At the DFT (LDA) level, rock-salt LaSb (-1% isotropic strain within the (001) plane) shows a mean Fermi velocity of 5.924 10⁵ m/s, an energy relative to the unstrained cell of 3.598 meV/atom and a mean in-plane stress, positive in tension of -1.793 GPa.
At the DFT-PBE level, CsCl-type AgLi (remark: doubtful) shows a mean Fermi velocity of 8.930 10⁵ m/s.
According to DFT-PBEsol, Al₂Cu in P3̄m1 (remark: doubtful) has a mean Fermi velocity of 10.58 10⁵ m/s.
At the PBE+D2 level, PdSeTe in P3m1 (remark: doubtful) shows a mean Fermi velocity of 5.885 10⁵ m/s.